Within PET-OMat-S+D3(BJ) (machine-learned potential), Al₂PAs in Cm, monoclinic is found to have a unit cell volume of 171.7 Å³ and a number of formula units Z of 2. MgCs₂Si in Cmcm, orthorhombic was studied in DFT (LDA), where its conventional cell volume equals 606.7 Å³, its number of atoms in the cell equals 16 and its volume per atom equals 37.92 Å³. chloryl fluoride in P1, triclinic was studied in r2SCAN+rVV10, where its unit-cell volume equals 63.84 Å³ and its number of atoms in the cell equals 4. Within DFT-PBEsol, TaTiSi3C5 in Cm is found to have a cell volume V of 231.0 Å³ and a number of formula units Z of 2. C10H18 in P21/c was studied in r2SCAN+rVV10, where its volume of the conventional unit cell (56 atoms) equals 445.8 Å³. Cu₂SiS₃ in Imm2, orthorhombic was studied in DFT (r2SCAN), where its unit cell volume (Z = 2) equals 209.3 Å³. Mg₂CaTe₃ in Immm, orthorhombic was studied in DFT-PBEsol, where its volume of the conventional unit cell (12 atoms) equals 331.2 Å³. Mg₂Ca in P6₃/mmc, hexagonal was studied in DFT-PBE, where its unit cell volume equals 339.7 Å³ and its number of formula units Z equals 4. Within DFT-PBE, GaAl2H9 in P-3m1 is found to have a cell volume V (Z = 1) of 123.3 Å³ and a volume per atom of 10.27 Å³. Within PET-OMAD-S (machine-learned potential), RhIrW₂ in Cmmm, orthorhombic is found to have a cell volume (Z = 2) of 116.8 Å³. Within r2SCAN+rVV10, La₂SI in R-3m, rhombohedral is found to have a unit cell volume (hexagonal axes, 12 atoms) of 355.2 Å³. Within r2SCAN+U, Rb₂CrCl₅·H₂O in Pnma, orthorhombic is found to have a conventional cell volume (Z = 4) of 987.8 Å³. Cu₂KBN₂ in I4/mmm, tetragonal was studied in DFT-PBEsol, where its volume of the unit cell (12 atoms) equals 139.9 Å³. Within r2SCAN+rVV10, CrLiCsTe₃ in P2₁/m, monoclinic is found to have a unit-cell volume (Z = 2) of 373.2 Å³. Within BEEF-vdW, Zn₃Cd₃S₅Te in P3m1, trigonal is found to have a volume of the conventional unit cell (12 atoms) of 299.6 Å³. Within MACE-MPA-0 (machine-learned potential), ordered Hf₀.₅Zr₀.₅O₂ in C2/m, monoclinic is found to have a volume of the conventional unit cell of 267.9 Å³, a number of atoms in the cell of 24 and a volume per atom of 11.16 Å³. Within DFT (r2SCAN), Rh₃NiHo₄ in Pmmm, orthorhombic is found to have a unit cell volume (Z = 1) of 153.0 Å³ and a volume per atom of 19.13 Å³. rubidium tetrathiomolybdate in Pnma, orthorhombic was studied in r2SCANh, where its conventional cell volume equals 861.6 Å³ and its number of atoms in the cell equals 28. vanadium(III) oxide in P2₁/m, monoclinic was studied in r2SCAN+U, where its unit cell volume (20 atoms) equals 263.2 Å³. Within DFT (r2SCAN), TaHf₃N in Pm-3m, cubic is found to have a unit cell volume (5 atoms) of 87.03 Å³. Within DFT (r2SCAN), Bi₄Cu₃La₃ in I-43d, cubic is found to have a cell volume of 1025 Å³ and a number of atoms in the cell of 40. Within DFT (r2SCAN), In₄PN₃ in P-43m, cubic is found to have a volume of the unit cell (8 atoms) of 142.7 Å³. Within DFT (r2SCAN), AlNi₂Si in P2₁, monoclinic is found to have a volume of the unit cell (8 atoms) of 91.68 Å³ and a volume per atom of 11.46 Å³. Nb₃Zr₂Te₄ in Cm, monoclinic was studied in DFT (r2SCAN), where its conventional cell volume (Z = 2) equals 423.7 Å³.